First-principles data

r2SCAN meta-GGA predicts that Cs3Ag2InF9 (P-3m1) has a density of states at the Fermi level of 0.18 per eV per atom.
r2SCAN meta-GGA gives Sr5Ga2Sn5 (C2/m) a density of states at the Fermi level of 0.42 per eV per atom.
r2SCAN meta-GGA gives Fe2MoSi (P4/mmm) a density of states at the Fermi level of 0.25 per eV per atom.
r2SCAN meta-GGA predicts that Ba2GaAl4Si3 (P-4m2) has a density of states at the Fermi level of 0.32 per eV per atom.
r2SCAN+rVV10 gives NbVTe4 (P2/m) a density of states at the Fermi level of 0.29 per eV per atom.
r2SCAN meta-GGA gives MgPd4P2 (Cmmm) a density of states at the Fermi level of 0.33 per eV per atom.
r2SCAN meta-GGA predicts that LaInSnGe (Pmmm) has a density of states at the Fermi level of 0.48 per eV per atom.
r2SCAN meta-GGA gives Ca2PdCu4Ge3 (P-4m2) a density of states at the Fermi level of 0.38 per eV per atom.
r2SCAN meta-GGA predicts that Zr5Ru4Al (P4/mmm) has a density of states at the Fermi level of 0.46 per eV per atom.
r2SCAN meta-GGA gives La2Ir5Ga4 (Fmmm) a density of states at the Fermi level of 0.42 per eV per atom.
r2SCAN meta-GGA predicts that RhPd2Ga8 (C2/m) has a density of states at the Fermi level of 0.32 per eV per atom.
r2SCAN meta-GGA predicts that Ca5MgZn6 (Immm) has a density of states at the Fermi level of 0.60 per eV per atom.